First-principles data

## La3Y4In4 (Immm)
r2SCAN results
density of states at the Fermi level: 0.65 per eV per atom

## LiCa2NSe (P4/mmm)
r2SCAN results
heat of formation: -1.41 eV atom⁻¹